crystal  space group  method  unit cell volume [Å³]  number of formula units Z
Ga2TeSe  P-3m1  r²SCAN+D3(BJ)  219.6  2